DFT results

Co21Zn2C6 [Fm-3m]; GGA-PBEsol; unit cell volume (116 atoms): 1061 Å³; volume per atom: 9.150 Å³
cubic BaSrPdAg [F-43m]; PET-OMAD-S (machine-learned potential); cell volume: 448.5 Å³; number of formula units Z: 4
rhombohedral Zn2Sn2C3 [R3m]; GGA-PBEsol; unit-cell volume (hexagonal axes, 21 atoms): 301.0 Å³; volume per atom: 14.33 Å³
triclinic C7H9NO2S [P1]; HSE06+D3; volume of the conventional unit cell: 386.0 Å³; number of atoms in the cell: 40
cubic LiTiMnH6 [F-43m]; GGA-PBEsol; conventional cell volume: 218.9 Å³; number of formula units Z: 4
monoclinic RbNaHgI4 [P2_1/m]; r2SCAN+rVV10; volume of the conventional unit cell: 568.3 Å³; number of atoms in the cell: 14
Pb2CrO4 [I4/mmm]; r²SCAN; unit cell volume: 186.8 Å³; number of formula units Z: 2
epsilon-Cu3Sn [Pmmn]; PET-OMat-S (machine-learned potential); unit-cell volume (8 atoms): 115.7 Å³; volume per atom: 14.47 Å³